Q: What does r2SCAN+rVV10 give for monoclinic Ag3 Ru5 Te10 (No. 14)?
A: The volume of the conventional unit cell is 797.8 Å³ and the number of atoms in the cell is 36.

Q: What does optB86b-vdW give for Ba4Ga4SnSe12 (P-421c)?
A: The volume of the conventional unit cell is 1215 Å³ and the number of atoms in the cell is 42.

Task: estimate the r2SCAN+rVV10 result for tetragonal B1 N3 Sr3 (No. 123).
Answer: volume of the conventional unit cell (7 atoms) 121.3 Å³

Q: What does PBEsol+D3(BJ) give for hexagonal silicon dioxide (SiO2) (No. 182)?
A: The volume of the conventional unit cell (12 atoms) is 176.2 Å³ and the volume per atom is 14.68 Å³.

Task: estimate the hybrid DFT (HSE06) result for trigonal Al3 Pt2 (No. 164).
Answer: volume of the conventional unit cell 79.52 Å³, number of formula units Z 1 and volume per atom 15.90 Å³

Task: estimate the DFT (r2SCAN) result for tetragonal As1 Ca2 P1 Sn2 (No. 99).
Answer: volume of the conventional unit cell (6 atoms) 158.6 Å³

Q: What does DFT (PBEsol) give for hexagonal Ag1 Te2 Tm6 (No. 189)?
A: The volume of the conventional unit cell (9 atoms) is 226.5 Å³.

Task: estimate the hybrid DFT (HSE06) result for HfTaNbAu (F-43m).
Answer: volume of the conventional unit cell (16 atoms) 293.4 Å³

Task: estimate the DFT (PBEsol) result for tetragonal La1 Nb1 S4 (No. 88).
Answer: volume of the conventional unit cell 575.8 Å³ and number of formula units Z 4

Q: What does DFT (PBE) give for hexagonal Cd3 Np1 Pd2 (No. 191)?
A: The volume of the conventional unit cell is 128.9 Å³, the number of atoms in the cell is 6 and the volume per atom is 21.48 Å³.

Q: What does DFT (r2SCAN) give for CaMg3Au4 (P4/mmm)?
A: The volume of the conventional unit cell (Z = 1) is 152.8 Å³.

Task: estimate the DFT (r2SCAN) result for tetragonal Cu1 Ni9 Ti2 (No. 123).
Answer: volume of the conventional unit cell 134.0 Å³ and number of atoms in the cell 12

Task: estimate the hybrid DFT (HSE06) result for orthorhombic Mn2 O5 Sr2 (No. 55).
Answer: volume of the conventional unit cell (18 atoms) 225.5 Å³

Q: What does DFT (PBE) give for trigonal Al1 As1 Bi1 P1 (No. 156)?
A: The volume of the conventional unit cell is 114.5 Å³ and the number of atoms in the cell is 4.

Task: estimate the DFT (r2SCAN) result for rhombohedral Cd1 Ga1 P1 S1 (No. 160).
Answer: volume of the conventional unit cell (hexagonal axes) 270.0 Å³ and number of formula units Z 3

Task: estimate the DFT (PBE) result for orthorhombic In4 La3 V1 (No. 63).
Answer: volume of the conventional unit cell (Z = 4) 923.2 Å³

Q: What does DFT (r2SCAN) give for pyrochlore scandium disilicate?
A: The volume of the conventional unit cell (88 atoms) is 800.8 Å³.

Task: estimate the DFT (r2SCAN) result for tetragonal Cl4 Cs1 Ge1 Rb1 (No. 107).
Answer: volume of the conventional unit cell 461.4 Å³ and number of atoms in the cell 14

Q: What does DFT (r2SCAN) give for CrCoNi3 (Cm)?
A: The volume of the conventional unit cell is 109.4 Å³ and the number of formula units Z is 2.

Q: What does DFT (r2SCAN) give for cubic Co1 Cu1 Rh1 W1 (No. 216) (remark: doubtful)?
A: The volume of the conventional unit cell is 210.7 Å³, the number of atoms in the cell is 16 and the volume per atom is 13.17 Å³.

Q: What does MACE-MPA-0 (machine-learned potential) give for orthorhombic Au1 Nb4 (No. 69)?
A: The volume of the conventional unit cell (20 atoms) is 361.9 Å³.

Q: What does PET-OMAD-S (machine-learned potential) give for monoclinic La4 Sr3 (No. 8)?
A: The volume of the conventional unit cell (14 atoms) is 564.8 Å³.

Q: What does DFT (r2SCAN) give for monoclinic Br2 Nb1 S2 (No. 12)?
A: The volume of the conventional unit cell (20 atoms) is 518.2 Å³.

Q: What does r2SCAN+rVV10 give for ReBr2Cl2 (C2/m)?
A: The volume of the conventional unit cell (20 atoms) is 491.8 Å³.